Calculated properties

Calculations on tetragonal Sc₅PtZn₄ (space group P4/mmm) with r2SCAN yield a colour CIELAB (L*) of 74, a colour CIELAB (a*) of 0.00, a colour CIELAB (b*) of 6 and a colour CIELAB (C*) of 6.
With r2SCAN+U+rVV10, we obtain for monoclinic Mn₅AuCl₁₂ (space group C2/m) a mean Bader charge (Mn) of 1.45 e, a mean Bader charge (Au) of 0.71 e and a mean Bader charge (Cl) of -0.66 e.
With r2SCAN, we obtain for Sc2ZrGaO (space group P4/mmm) an interband ε2 (0.5 eV) of 32, an interband ε2 (0.75 eV) of 24, an interband ε2 (1 eV) of 21, an interband ε2 (1.25 eV) of 20, an interband ε2 (1.5 eV) of 16 and an interband ε2 (2 eV) of 25.
With r2SCAN+rVV10, we obtain for monoclinic C₅H₁₁N₃S (space group P2₁/c) a computed band gap of 4.11 eV.